First-principles data

| compound | symmetry | case | theory | remark | result |
|---|---|---|---|---|---|
| tetragonal hafnium zirconium platinum antimonide (Hf₂ZrPt₄Sb₄) | I-42m | electron transport | r2SCAN with spin–orbit coupling | The undoped crystal's own electrons and holes change the coefficient by 10 μV/K or more up to 10¹⁸ per cm³ at 900 K, and the second set's often at heavier doping and lower temperature too. Those values hang on the gap, and on giving electrons and holes the same relaxation time. HSE06 gives these bands a gap of 1.33 eV | max. power factor/τ (Seebeck magnitude ≥ 100 μV/K, T = 300 K) 16 ×10¹⁰ W/(m K² s) |
| monoclinic NaSr₂IO₆ | P2₁/c | electron transport | HSE06 with spin–orbit coupling | - | (S²σ/τ)_max at T = 300 K 3.1 ×10¹⁰ W/(m K² s); (S²σ/τ)_max at T = 600 K 8.3 ×10¹⁰ W/(m K² s); (S²σ/τ)_max at T = 900 K 15 ×10¹⁰ W/(m K² s) |
| tetragonal SrSbSe₂F | P4/nmm | electron transport | HSE06 with spin–orbit coupling | - | (S²σ/τ)_max at T = 300 K 28 ×10¹⁰ W/(m K² s); (S²σ/τ)_max at T = 600 K 100 ×10¹⁰ W/(m K² s); (S²σ/τ)_max at T = 900 K 190 ×10¹⁰ W/(m K² s) |
| Rb2PtCl6 | Fm-3m | electrons | r2SCAN with spin–orbit coupling | - | (S²σ/τ)_max at T = 300 K 10 ×10¹⁰ W/(m K² s); (S²σ/τ)_max at T = 600 K 24 ×10¹⁰ W/(m K² s); (S²σ/τ)_max at T = 900 K 34 ×10¹⁰ W/(m K² s) |